{"formula": "HfTiNbAu", "sg": "P4mm", "xc": "DFT (PBEsol)", "average volume per atom [A^3/atom]": 17.8}